Calculated properties

When Sc8CN3S3 (R-3m) is calculated with r2SCAN, the spectral position of the reflectivity minimum is 410 nm and the reflectance at the local minimum of the reflection spectrum is 21 %.
When As2 Se3 Te1 Y6 (C2/m) is calculated with r²SCAN+rVV10, the spectral position of the reflectivity minimum is 580 nm and the reflectance at the local minimum of the reflection spectrum is 9 %.
We ran r2SCAN on HoNiP (P63/mmc) and found that its spectral position of the reflectivity minimum is 400 nm and its reflectance at the local minimum of the reflection spectrum is 27 %.
When Mg2 Pd4 Sc1 Y1 (R-3m) is calculated with r2SCAN, the spectral position of the reflectivity minimum is 400 nm and the reflectance at the local minimum of the reflection spectrum is 32 %.
We ran r2SCAN on Cu2 Ga1 La1 Si1 (P4/nmm) and found that its spectral position of the reflectivity minimum is 420 nm and its reflectance at the local minimum of the reflection spectrum is 44 %.
We ran r²SCAN+rVV10 on La4 Rh1 Se3 (Cmmm) and found that its spectral position of the reflectivity minimum is 550 nm and its reflectance at the local minimum of the reflection spectrum is 25 %.
When Al1 Au4 Ca1 Zn2 (R-3m) is calculated with r2SCAN, the spectral position of the reflectivity minimum is 530 nm and the reflectance at the local minimum of the reflection spectrum is 65 %.
We ran r2SCAN on ScHfPTe (R3m) and found that its spectral position of the reflectivity minimum is 480 nm and its reflectance at the local minimum of the reflection spectrum is 36 %.
When Cu3 Ni4 O12 Y1 (Im-3) is calculated with r²SCAN+U, the spectral position of the reflectivity minimum is 520 nm and the reflectance at the local minimum of the reflection spectrum is 23 %.
When Ga2 Mg1 Pd2 Zr1 (P-3m1) is calculated with r2SCAN, the spectral position of the reflectivity minimum is 550 nm and the reflectance at the local minimum of the reflection spectrum is 44 %.
We ran r2SCAN on B3 C1 Y2 (Pmm2) and found that its spectral position of the reflectivity minimum is 720 nm and its reflectance at the local minimum of the reflection spectrum is 34 %.
We ran r2SCAN on HfRhPtIn (F-43m) and found that its spectral position of the reflectivity minimum is 600 nm and its reflectance at the local minimum of the reflection spectrum is 29 %.
When Ca2MgAu3Ga4 (P-4m2) is calculated with r2SCAN, the spectral position of the reflectivity minimum is 700 nm and the reflectance at the local minimum of the reflection spectrum is 64 %.
We ran r2SCAN on As2 Ca1 Cu1 (Pnma) and found that its spectral position of the reflectivity minimum is 670 nm and its reflectance at the local minimum of the reflection spectrum is 31 %.
We ran r2SCAN on Ca3Rh4Sb4 (Immm) and found that its spectral position of the reflectivity minimum is 530 nm and its reflectance at the local minimum of the reflection spectrum is 44 %.
When Au3 Pd2 Zn4 (C2/m) is calculated with r2SCAN, the spectral position of the reflectivity minimum is 400 nm and the reflectance at the local minimum of the reflection spectrum is 39 %.
When Ag2 Au1 Sn1 Te4 (I-42m) is calculated with r²SCAN+rVV10, the spectral position of the reflectivity minimum is 570 nm and the reflectance at the local minimum of the reflection spectrum is 20 %.
We ran r2SCAN on Mg1 Ni4 Sn5 (C2/m) and found that its spectral position of the reflectivity minimum is 400 nm and its reflectance at the local minimum of the reflection spectrum is 40 %.
When Ir1 La1 N1 Si1 (P4/nmm) is calculated with r2SCAN, the spectral position of the reflectivity minimum is 570 nm and the reflectance at the local minimum of the reflection spectrum is 29 %.
We ran r2SCAN on As3 P1 Se4 Y8 (R-3m) and found that its spectral position of the reflectivity minimum is 670 nm and its reflectance at the local minimum of the reflection spectrum is 6 %.
We ran r2SCAN on Cu1 In1 Zr2 (P4/mmm) and found that its spectral position of the reflectivity minimum is 390 nm and its reflectance at the local minimum of the reflection spectrum is 42 %.
We ran r2SCAN on Ge1 Mn1 Ru1 (P-62m) and found that its spectral position of the reflectivity minimum is 600 nm and its reflectance at the local minimum of the reflection spectrum is 49 %.
We ran r²SCAN+rVV10 on SrCa2ScSe4 (P2/m) and found that its spectral position of the reflectivity minimum is 720 nm and its reflectance at the local minimum of the reflection spectrum is 9 %.
We ran r2SCAN on Ba2Pd3In (R-3m) and found that its spectral position of the reflectivity minimum is 630 nm and its reflectance at the local minimum of the reflection spectrum is 45 %.